First-principles data

SrBi [Cmcm] was studied in PET-OMAD-S (machine-learned potential), where its cell volume V (8 atoms) equals 286.0 Å³.
SrZn2Ge2 [I4/mmm] was studied in r²SCAN, where its conventional cell volume equals 202.9 Å³ and its number of atoms in the cell equals 10.